Computed values

Task: estimate the HSEsol+SOC result for C4H8N12Se6 [P2_1/c].
Answer: calculated energy gap 0.24 eV

Task: estimate the r²SCAN+U+rVV10 result for Al2TiCl8 [C2/c].
Answer: EFG tensor eigenvalue Vzz for Al -1.71 ×10²¹ V/m², electric field gradient asymmetry η at the aluminum nucleus 0.43, magnitude of CQ(Al) 6.08 MHz, highest pure quadrupole resonance frequency of aluminum 1.76 MHz, EFG tensor eigenvalue Vzz for Ti 4.77 ×10²¹ V/m² and electric field gradient asymmetry η at the titanium nucleus 0.43

Q: What does r²SCAN+U give for AcCoNbO6 [C2]?
A: The DOS effective mass md* of the conduction band is 14 m_e, the conduction-band effective DOS at 300 K is 1.4e+21 cm^-3, the energy of the next same-spin conduction band above the lowest conduction band is 0.10 eV, the hole effective mass is 4.0 m_e, the mdh* is 4.2 m_e and the VB effective density of states at 300 K is 2.2e+20 cm^-3.

Q: What does DFT (r2SCAN) give for YZn10Ga2 [Fmmm]?
A: The yttrium 4d occupation number per atom is 2.9, the Y 4d-band center vs. EF (occupied states) is -2.42 eV, the zinc 3d occupation number per atom is 10, the Zn 3d-band center vs. EF (occupied states) is -8.01 eV, the gallium 4s occupation number per atom is 1.3 and the Ga 4s-band center vs. EF (occupied states) is -7.29 eV.

Q: What does r²SCAN+rVV10 give for RbNa2PuBr6 [R3]?
A: The energy offset ΔE to the next same-spin valence band is 0.19 eV and the energy separation between the spin-up and spin-down valence-band maxima is 1.69 eV.

Task: estimate the PBEsol+DMFT at 600 K with a fixed double counting result for MnP-type NiSi [Pnma] (double counting: fixed, bands: pbesol, kelvin: 600).
Answer: magnetic-ion contribution to the states at the poorer edge of the DMFT gap (0 if there is no gap or a wide band sets it) 0.00 %

Task: estimate the r²SCAN+rVV10 result for AsI3 [R-3].
Answer: conduction-band effective mass 1.20 m_e

Task: estimate the r²SCAN+rVV10 with HSE06 band edges result for actinium-site hafnium in AcCl3 [P6_3/m] (remark: further charges may be stable).
Answer: ZPL for capture of a valence-band hole (initial charge state 0) 3.98 eV, reorganization energy for hole capture by the q = 0 defect 0.73 eV, avg. phonon energy (h⁺ capture at q = 0) 28 meV, lower limit of the Huang-Rhys parameter for hole capture at q = 0 26.4, ΔEb (classical, nonradiative hole capture, q = 0) 3.63 eV and Eem (radiative h⁺ capture, initial charge 0) 3.25 eV